DFT results

We ran AM05 on Ti3Co3Ge2Si (space group No. 189) and found that its density of electronic states g(E) within roughly 0.2 eV on either side of the Fermi level is 0.839 states/eV per atom and its maximum site-projected spin moment is 0.000 Bohr magnetons.
When Pt2Cu5 (space group No. 15) is calculated with DFT-r2SCAN, the ε2^inter(0.5 eV) is 70, the ε2^inter(0.75 eV) is 42, the ε2^inter(1 eV) is 42, the ε2^inter(1.25 eV) is 35, the ε2^inter(1.5 eV) is 28 and the ε2^inter(2 eV) is 18.
We ran DFT-r2SCAN on TiNbPd6 (space group No. 123) and found that its mean atomic volume is 15 Å³/atom.
We ran WC on VPbO2 (space group No. 166) and found that its net spin moment is 0.4 μB/atom.
We ran DFT-r2SCAN on IrTa(PO4)3 (space group No. 1) (remark: without LO-TO splitting) and found that its maximum zone-center phonon frequency (no LO-TO splitting) is 1223 cm-1.
When Ag4MnNiGe2S8 (space group No. 38) is calculated with PET-OMat-S (machine-learned potential), the shear modulus (VRH average) is 18.03 GPa, the Hill Young's modulus EH is 48.95 GPa, the Voigt-Reuss-Hill Poisson ratio ν_VRH is 0.358, the longitudinal sound speed in the polycrystalline material is 4.233 km s⁻¹, the aggregate shear-wave velocity VS is 1.992 km s⁻¹ and the Debye temperature (elastic) is 239.6 K.
When an As-on-S antisite defect in CuGa2AsS2 (space group No. 119) is calculated with DD-RSH-CAM (remark: further charges may be stable), the acceptor level (0/−) above Ev is 1.11 eV and the acceptor level (0/−) below Ec is 0.38 eV.
When Ni (001) on top of ZnO (10−10) is calculated with r2SCAN+rVV10 (remark: this method failed a lab check: a work of adhesion's change between two substrates), the interfacial work of separation is 2.19 J/m2, the metal–substrate work of adhesion Wa (not exceeding 2σ_metal) is 2.19 J/m2 and the contact angle θ is 104 deg.
When melt-quenched amorphous (BaO)0.4(HfO2)0.3(ZrO2)0.3 is calculated with r2SCAN+rVV10 (remark: a learned potential made the glass), the cv (harmonic, 500 K) is 0.368 kJ/(kg K) and the cv (harmonic, 600 K) is 0.377 kJ/(kg K).
We ran DFT-HSE06 on TaPdGe2 (space group No. 129) and found that its mean atomic volume is 16 Å³/atom.
When YIr3B2 (space group P6/mmm) is calculated with DFT-r2SCAN, the vibrational free energy at 50 K is 44 meV atom⁻¹, the vibrational free energy at 100 K is 40 meV atom⁻¹, the vibrational free energy at 200 K is 23 meV atom⁻¹, the vibrational free energy at 298 K is -4 meV atom⁻¹, the vibrational free energy at 600 K is -127 meV atom⁻¹ and the vibrational free energy at 1000 K is -347 meV atom⁻¹.
When S on Hg's site in HgCd3S4 (space group P-43m) is calculated with r2SCAN+rVV10 with HSE06 band edges, the zero-phonon transition energy for electron capture by the q = +1 defect is 1.05 eV, the reorganisation energy λ for electron capture by a centre of charge +1 is 0.54 eV, the mean phonon energy Eph for capture of an electron by the +1 charge state is 20 meV, the lower-bound Huang-Rhys factor for capture of an electron by the defect with charge +1 is 27.7, the classical nonradiative multiphonon (NMP) barrier for electron capture in charge state +1 is 0.12 eV and the luminescence peak if a centre of charge +1 captures an electron radiatively is 0.51 eV.
When C5H9CdClN2S3 (space group No. 2) is calculated with r2SCAN+rVV10, the elastic modulus c11 is 21.5 GPa, the elastic modulus c12 is 15.3 GPa, the elastic modulus c13 is 9.8 GPa, the elastic modulus c22 is 30.0 GPa, the elastic modulus c23 is 7.8 GPa and the elastic modulus c33 is 21.5 GPa.
When TaW6Mo (space group No. 123) is calculated with DFT-r2SCAN, the G-modulus is 143 GPa, the Young modulus is 370 GPa, the Poisson ratio is 0.29, the ρ is 17.8 g/cm³, the bulk modulus (K) is 299 GPa and the elastic anisotropy (universal index) is 0.06.
When a NbTe2 (10-1)/Dy2O3 (110) stack is calculated with r2SCAN+rVV10, the shortest nearest-neighbor distance across the interface is 1.83 angstrom and the dipole potential step across the interface is 1.01 eV.
When Li4MnV3(PO4)4 (space group No. 6) is calculated with r2SCAN+U, the magnetization is 0.079 T.
When Hf-site Nb in Hf3ZrO8 (space group No. 2) is calculated with the study of a defect in HSE06 (in r2SCAN's lattice), the EA − E_VBM of the defect (HSE06) is 4.29 eV, the HSE06-calculated depth ΔE of the deepest defect level from the closer of Ec and Ev is 1.98 eV and the dopant donor ionisation energy from the conduction-band edge calculated with HSE06 is 1.98 eV.
We ran r2SCAN+rVV10 on BaAg2RuBr8 (space group P-1) and found that its average Bader charge of Ag is 0.51 e, its average Bader charge of Ba is 1.57 e, its average Bader charge of Ru is 1.06 e and its average Bader charge of Br is -0.46 e.
We ran HSE06+SOC on holes in BaTaSbO6 (space group P-31c) and found that its maximum S²σ/τ at 300 K is 9.1 ×10¹⁰ W/(m K² s), its maximum S²σ/τ at 600 K is 14 ×10¹⁰ W/(m K² s) and its maximum S²σ/τ at 900 K is 16 ×10¹⁰ W/(m K² s).
We ran DFT-r2SCAN on BaSr2Zn4 (space group Immm) and found that its worst-axis ρ0λ is 23.3 ×10⁻¹⁶ Ω m².
When PuOs2 (space group No. 227) is calculated with DFT-r2SCAN, the N(EF) is 1.88 per eV per atom.
When Cs2AgYCl6 (space group No. 225) is calculated with DFT-HSE06, the theoretical band gap is 5.4 eV.
When Hf4AuC2Bi (space group No. 187) is calculated with DFT-r2SCAN, the elastic modulus c11 is 256 GPa, the elastic modulus c12 is 99.9 GPa, the elastic modulus c13 is 99.4 GPa, the elastic modulus c33 is 255 GPa and the elastic modulus c44 is 42.9 GPa.
When MnP2O7 (space group No. 176) is calculated with r2SCAN+U, the elastic modulus c11 is 140 GPa, the elastic modulus c12 is 4.8 GPa, the elastic modulus c13 is 56.1 GPa, the elastic modulus c33 is 295 GPa and the elastic modulus c44 is 45.1 GPa.